Calculated properties

We ran r²SCAN on CuMg$_{2}$Ni [#123] and found that its E above hull is 61 meV atom⁻¹, its crystal binding energy relative to isolated atoms is 3.06 eV atom⁻¹, its electronic density of states at the Fermi level N(E$_{F}$) is 0.37 per eV per atom, its γ$_{band}$ is 3.52 mJ/(mol K²) and its volumetric mass density is 4.91 g/cc. When a (001) thin film of GeMnZr (thickness: approx. 14 Å, indexing: ordered cell) is calculated with PBEsol+DMFT, the Sommerfeld coefficient γ is 18.342 mJ/(mol K²). We ran PBEsol+DMFT on Co3CuAl4 [P2/m] and found that its Sommerfeld coefficient γ is 15.376 mJ/(mol K²). When Cs5Cd2Tl11 [Amm2] is calculated with r²SCAN, the E above hull is 0.0 meV atom⁻¹, the crystal binding energy relative to isolated atoms is 1.76 eV atom⁻¹, the electronic density of states at the Fermi level N(E$_{F}$) is 0.25 per eV per atom, the γ$_{band}$ is 10.6 mJ/(mol K²), the volumetric mass density is 7.39 g/cc and the formation enthalpy with spin-orbit coupling is -0.210 eV atom⁻¹. We ran GGA-PBEsol on AlGaIn2P4 [P-4m2] and found that its minimum optical phonon frequency ω$_{min}$ at the Γ point (imaginary modes negative) is 61.88 cm⁻¹, its direction-averaged CLTE at 300 K is 4.301 ×10⁻⁶ K⁻¹, its Grüneisen γ(300 K) is 0.606, its heat capacity at constant pressure (300 K) is 176.24 J/(mol K) and its entropy at 298.15 K is 224.40 J/(mol K). When Ba$_{5}$Sb$_{4}$ [#64] is calculated with r2SCAN+rVV10, the C$_{v}$(50 K) is 144.9 J/(mol K), the C$_{v}$(100 K) is 198.9 J/(mol K), the C$_{v}$(200 K) is 217.8 J/(mol K), the C$_{v}$(298 K) is 221.4 J/(mol K), the C$_{v}$(600 K) is 224.1 J/(mol K) and the C$_{v}$(1000 K) is 224.1 J/(mol K). We ran r²SCAN on Pd$_{3}$Pt$_{7}$ [#12] and found that its E above hull is 4 meV atom⁻¹, its crystal binding energy relative to isolated atoms is 5.23 eV atom⁻¹, its electronic density of states at the Fermi level N(E$_{F}$) is 1.62 per eV per atom, its γ$_{band}$ is 38.1 mJ/(mol K²), its volumetric mass density is 18.47 g/cc and its formation enthalpy with spin-orbit coupling is -0.034 eV atom⁻¹. When Si$_{0.68}$B$_{0.27}$Zr$_{0.05}$O$_{0.59}$N$_{0.85}$ glass is calculated with r2SCAN+rVV10 (remark: a learned potential made the glass), the vibrational entropy at 300 K is 1.32 k_B per atom and the zero-point vibrational energy is 114 meV atom⁻¹. When Ga5PdU [No. 123] is calculated with r²SCAN, the E above hull is 0.0 meV atom⁻¹, the crystal binding energy relative to isolated atoms is 3.85 eV atom⁻¹, the electronic density of states at the Fermi level N(E$_{F}$) is 0.42 per eV per atom, the γ$_{band}$ is 7.00 mJ/(mol K²), the volumetric mass density is 8.95 g/cc and the formation enthalpy with spin-orbit coupling is -0.459 eV atom⁻¹. We ran r²SCAN on GaCr3Se6 [P3m1] and found that its E above hull is 15 meV atom⁻¹, its crystal binding energy relative to isolated atoms is 3.65 eV atom⁻¹, its electronic density of states at the Fermi level N(E$_{F}$) is 0.23 per eV per atom, its γ$_{band}$ is 5.4 mJ/(mol K²) and its volumetric mass density is 5.33 g/cc. We ran r²SCAN on PbMgF6 [R-3] and found that its C$_{v}$(50 K) is 36.8 J/(mol K), its C$_{v}$(100 K) is 85.6 J/(mol K), its C$_{v}$(200 K) is 142.4 J/(mol K), its C$_{v}$(298 K) is 168.0 J/(mol K), its C$_{v}$(600 K) is 190.4 J/(mol K) and its C$_{v}$(1000 K) is 196.0 J/(mol K). We ran r2SCAN+rVV10 on GaSSb [#36] and found that its E above hull is 98 meV atom⁻¹, its crystal binding energy relative to isolated atoms is 3.39 eV atom⁻¹, its electronic density of states at the Fermi level N(E$_{F}$) is 0.14 per eV per atom, its γ$_{band}$ is 0.99 mJ/(mol K²), its volumetric mass density is 4.87 g/cc and its formation enthalpy with spin-orbit coupling is -0.417 eV atom⁻¹. We ran r²SCAN on η-CCo$_{2}$Mo$_{4}$ and found that its C$_{v}$(50 K) is 29.4 J/(mol K), its C$_{v}$(100 K) is 86.1 J/(mol K), its C$_{v}$(200 K) is 133.7 J/(mol K), its C$_{v}$(298 K) is 151.9 J/(mol K), its C$_{v}$(600 K) is 168.0 J/(mol K) and its C$_{v}$(1000 K) is 172.2 J/(mol K). We ran r2SCAN+U on CoGaAlO4 [P41] and found that its C$_{v}$(50 K) is 8.4 J/(mol K), its C$_{v}$(100 K) is 37.1 J/(mol K), its C$_{v}$(200 K) is 91.7 J/(mol K), its C$_{v}$(298 K) is 124.6 J/(mol K), its C$_{v}$(600 K) is 158.9 J/(mol K) and its C$_{v}$(1000 K) is 168.7 J/(mol K). When P$_{2}$PtSe$_{3}$Y$_{6}$ [#12] is calculated with r²SCAN, the E above hull is 37 meV atom⁻¹, the crystal binding energy relative to isolated atoms is 5.63 eV atom⁻¹, the electronic density of states at the Fermi level N(E$_{F}$) is 0.47 per eV per atom, the γ$_{band}$ is 13.2 mJ/(mol K²), the volumetric mass density is 5.96 g/cc and the formation enthalpy with spin-orbit coupling is -1.897 eV atom⁻¹. When Ce$_{2}$PuS$_{6}$Y$_{3}$ [#12] is calculated with r²SCAN, the E above hull is 3 meV atom⁻¹, the crystal binding energy relative to isolated atoms is 5.73 eV atom⁻¹, the electronic density of states at the Fermi level N(E$_{F}$) is 0.61 per eV per atom, the γ$_{band}$ is 17.2 mJ/(mol K²), the volumetric mass density is 6.08 g/cc and the formation enthalpy with spin-orbit coupling is -2.279 eV atom⁻¹. We ran r²SCAN on Tl2PbCu(NO2)6 [Fmmm] and found that its C$_{v}$(50 K) is 156 J/(mol K), its C$_{v}$(100 K) is 268 J/(mol K), its C$_{v}$(200 K) is 354 J/(mol K), its C$_{v}$(298 K) is 396 J/(mol K), its C$_{v}$(600 K) is 473 J/(mol K) and its C$_{v}$(1000 K) is 515 J/(mol K). When AsCaCrO$_{5}$ [#15] is calculated with r2SCAN+U, the vibrational entropy S$_{vib}$ at T = 50 K is 6.4 J/(mol K), the vibrational entropy S$_{vib}$ at T = 100 K is 30.4 J/(mol K), the vibrational entropy S$_{vib}$ at T = 200 K is 89.6 J/(mol K), the vibrational entropy S$_{vib}$ at T = 298 K is 141.6 J/(mol K), the vibrational entropy S$_{vib}$ at T = 600 K is 257.6 J/(mol K) and the vibrational entropy S$_{vib}$ at T = 1000 K is 353.6 J/(mol K). We ran r²SCAN on Al$_{2}$GaN$_{4}$Y [#8] and found that its minimum optical phonon frequency ω$_{min}$ at the Γ point (imaginary modes negative) is 127.0 cm⁻¹, its direction-averaged CLTE at 300 K is 3.300 ×10⁻⁶ K⁻¹, its Grüneisen γ(300 K) is 0.705, its heat capacity at constant pressure (300 K) is 139.84 J/(mol K) and its entropy at 298.15 K is 123.44 J/(mol K). When chalcopyrite copper indium diselenide (CuInSe2) is calculated with r²SCAN, the direction-averaged CLTE at 300 K is 8.226 ×10⁻⁶ K⁻¹, the Grüneisen γ(300 K) is 0.926, the heat capacity at constant pressure (300 K) is 96.32 J/(mol K) and the entropy at 298.15 K is 159.00 J/(mol K). Measurements on CuInSe2 (I-42d) find a linear thermal expansion coefficient of 6.6 10⁻⁶/K (chalcopyrite, 300 K) and a standard entropy of 163 J/(mol K) (298 K, EMF). We ran r²SCAN on AgAl$_{4}$Ba$_{2}$Ge$_{3}$ [#115] and found that its E above hull is 108 meV atom⁻¹, its crystal binding energy relative to isolated atoms is 3.64 eV atom⁻¹, its electronic density of states at the Fermi level N(E$_{F}$) is 0.29 per eV per atom, its γ$_{band}$ is 6.8 mJ/(mol K²) and its volumetric mass density is 5.13 g/cc. When Ta3W2B12 [R-3m] is calculated with a learned potential, harmonic, on a structure that the potential relaxed and DFT didn't, the MLIP ratio of the top to the bottom of the first phonon gap (1 if gapless) is 2.19, the MLIP zero-point energy E$_{ZPE}$ is 93.6 meV atom⁻¹ and the vibrational entropy at 298 K by a learned potential is 238 J/(mol K). When Ag$_{2}$InTi [#216] (cell parameters taken from ZrAg$_{2}$In) is calculated with PBEsol+DMFT, the Sommerfeld coefficient γ is 11.216 mJ/(mol K²). When CaNb$_{4}$O$_{8}$ [#8] is calculated with r²SCAN, the E above hull is 0.0 meV atom⁻¹, the crystal binding energy relative to isolated atoms is 6.76 eV atom⁻¹, the electronic density of states at the Fermi level N(E$_{F}$) is 0.23 per eV per atom, the γ$_{band}$ is 6.9 mJ/(mol K²) and the volumetric mass density is 5.60 g/cc. We ran PBEsol+DMFT on MoSe$_{4}$Ta [#12] and found that its Sommerfeld coefficient γ is 11.556 mJ/(mol K²). When Ag$_{2}$Cd$_{9}$La [#141] (element: La) is calculated with a learned potential, harmonic, on a structure that the potential relaxed and DFT didn't, the MLIP ratio of the top to the bottom of the first phonon gap (1 if gapless) is 1, the MLIP zero-point energy E$_{ZPE}$ is 18.3 meV atom⁻¹, the vibrational entropy at 298 K by a learned potential is 552 J/(mol K), the centroid of the La partial VDOS from a machine-learned force field (MLFF) is 78 cm⁻¹ and the rms displacement of La along one axis at 298 K from a machine-learned potential is 0.103 Å. When sphalerite-type cadmium telluride (CdTe) is calculated with DFT-LDA, the direction-averaged CLTE at 300 K is 4.392 ×10⁻⁶ K⁻¹, the Grüneisen γ(300 K) is 0.502, the heat capacity at constant pressure (300 K) is 48.68 J/(mol K) and the entropy at 298.15 K is 92.96 J/(mol K). Experimentally, it has a linear thermal expansion coefficient of 4.9 10⁻⁶/K (300 K), a Grüneisen parameter of -0.85 (limit T to 0 K, from thermal data), a heat capacity of 49.2 J/(mol K) (cubic, 300 K) and a standard entropy of 100 J/(mol K) (single crystal, 298 K). When AlScSnZn [#47] is calculated with r²SCAN, the E above hull is 58 meV atom⁻¹, the crystal binding energy relative to isolated atoms is 3.45 eV atom⁻¹, the electronic density of states at the Fermi level N(E$_{F}$) is 0.39 per eV per atom, the γ$_{band}$ is 3.64 mJ/(mol K²), the volumetric mass density is 5.72 g/cc and the formation enthalpy with spin-orbit coupling is -0.361 eV atom⁻¹. We ran r²SCAN on Ir$_{5}$Mo [#189] and found that its E above hull is 38 meV atom⁻¹, its crystal binding energy relative to isolated atoms is 7.08 eV atom⁻¹, its electronic density of states at the Fermi level N(E$_{F}$) is 0.68 per eV per atom, its γ$_{band}$ is 9.66 mJ/(mol K²), its volumetric mass density is 20.38 g/cc and its formation enthalpy with spin-orbit coupling is -0.197 eV atom⁻¹. We ran r²SCAN on LiScUS4 [Imma] and found that its E above hull is 30 meV atom⁻¹, its crystal binding energy relative to isolated atoms is 5.17 eV atom⁻¹, its electronic density of states at the Fermi level N(E$_{F}$) is 0.11 per eV per atom, its γ$_{band}$ is 1.82 mJ/(mol K²), its volumetric mass density is 4.23 g/cc and its formation enthalpy with spin-orbit coupling is -1.907 eV atom⁻¹. We ran PBEsol+DMFT on BaNiP$_{4}$Pd [#119] (-1% uniaxial deformation along [100]) and found that its Sommerfeld coefficient γ is 5.495 mJ/(mol K²). We ran r²SCAN on NiPt$_{2}$Sn [#123] and found that its E above hull is 20 meV atom⁻¹, its crystal binding energy relative to isolated atoms is 5.17 eV atom⁻¹, its electronic density of states at the Fermi level N(E$_{F}$) is 0.25 per eV per atom, its γ$_{band}$ is 2.36 mJ/(mol K²), its volumetric mass density is 15.52 g/cc and its formation enthalpy with spin-orbit coupling is -0.322 eV atom⁻¹.